First-principles data

crystal & symmetry & case & theory & remark & result \\
\hline
Rb2Li14Pb3O14 & Immm & Ce on Pb's site, site 4i at 0 0 0.23 & r²SCAN with HSE06 band edges & - & unpaired electrons (charge +1) 1; unpaired electrons (charge 0) 0.00 \\
Ag₂MgGeO₄ & I4̄ & Co replacing Mg & r²SCAN with HSE06 band edges & further charges may be stable & unpaired electrons (charge +1) 4; unpaired electrons (charge 0) 3 \\
NbOF₃ (niobium oxytrifluoride) & Cmcm & O self-interstitial & r²SCAN+rVV10 with HSE06 band edges & - & unpaired electrons (charge +2) 0.00; unpaired electrons (charge +1) 1; unpaired electrons (charge 0) 0.00; unpaired electrons (charge -2) 0.00 \\
AlVO₄ (aluminium vanadate) & P1̄ & vanadium-site vacancy, Wyck. 2i, x/a = 0.0, y/b = 0.5, z/c = 0.76 & r²SCAN with HSE06 band edges & further charges may be stable & unpaired electrons (charge +1) 0.00; unpaired electrons (charge 0) 1; unpaired electrons (charge -1) 2; unpaired electrons (charge -3) 0.00 \\
monoclinic ZrO2 & P21/c & Cl on O's site, site 4e at 0.43 0.17 0.66 & r²SCAN with HSE06 band edges & - & unpaired electrons (charge +1) 0.00; unpaired electrons (charge 0) 1; unpaired electrons (charge -1) 0.00 \\
cubic hafnium tungstate & - & N replacing O, 12b (0.04, 0.81, 0.82) & r²SCAN with HSE06 band edges & - & unpaired electrons (charge +3) 0.00; unpaired electrons (charge +2) 1; unpaired electrons (charge +1) 0.00; unpaired electrons (charge 0) 1; unpaired electrons (charge -1) 0.00 \\
NdMoO4Br & P-1 & F on O's site, site 2i at 0.19 0.43 0.7 & r²SCAN with HSE06 band edges & further charges may be stable & unpaired electrons (charge +1) 0.00; unpaired electrons (charge 0) 1 \\
B-type Sc2O3 & C2/m & interstitial O & r²SCAN with HSE06 band edges & - & unpaired electrons (charge +2) 0.00; unpaired electrons (charge +1) 1; unpaired electrons (charge 0) 0.00; unpaired electrons (charge -2) 0.00 \\
Li₂HfO₃ (lithium hafnate) & C2/c & O self-interstitial & r²SCAN with HSE06 band edges & - & unpaired electrons (charge +2) 0.00; unpaired electrons (charge +1) 1; unpaired electrons (charge 0) 0.00; unpaired electrons (charge -1) 1; unpaired electrons (charge -2) 0.00 \\
AgC₆F₅ (pentafluorophenylsilver) & Cmcm & C-site vacancy, crystallographic site 4c, frac. coords. [0, 0.4, 0.25] & r²SCAN+rVV10 with HSE06 band edges & further charges may be stable & unpaired electrons (charge 0) 2; unpaired electrons (charge -1) 1; unpaired electrons (charge -2) 0.00 \\
Ca₄Nb₂O₉ & P2₁/c & Ca-site vacancy, Wyckoff 4e, x = 0.41, y = 0.05, z = 0.16 & r²SCAN with HSE06 band edges & By its imaginary polar vibration the perfect crystal would distort at 0 K, and these numbers are for the undistorted form & unpaired electrons (charge +4) 0.00; unpaired electrons (charge +3) 1; unpaired electrons (charge +2) 0.00; unpaired electrons (charge -1) 1; unpaired electrons (charge -2) 0.00 \\
CuAu-ordered GaAlN2 & P-4m2 & interstitial N & r²SCAN with HSE06 band edges & further charges may be stable & unpaired electrons (charge +2) 1; unpaired electrons (charge +1) 2; unpaired electrons (charge 0) 1; unpaired electrons (charge -1) 0.00 \\